Computed values

AmClCu6O8 in No. 225 was studied in r²SCAN+U, where its Am-projected spin moment magnitude from a calculation with spin-orbit coupling equals 4.32 μB and its total spin moment M_spin with spin–orbit coupling (SOC) equals 3.85 μB per formula unit.

The Mössbauer hyperfine parameters of 121Sb in Hf6RhSb2 (hafnium rhodium antimonide) in No. 189 was studied in r2SCAN meta-GGA, where its δ(Sb) relative to InSb equals 2.35 mm/s, its antimony nuclear quadrupole coupling e²Qq equals 1.00 mm/s, its Vzz(Sb) equals -2.27 ×10²¹ V/m² and its EFG asymmetry parameter η at the Sb site equals 0.00.